As1 Mg1 Na1 (P4/nmm, #129); the RPA on a reaction (on r2SCAN's orbitals); RPA energy released on O2 uptake 9.52 eV per molecule
As1 O8 Sc2 V1 (I-4m2, #119), T = 600 K; r²SCAN; wavenumber below which modes carry 50% of the heat in a polycrystal with 100 nm grains 119 1/cm; wavenumber below which modes carry 90% of the heat in a polycrystal with 100 nm grains 343 1/cm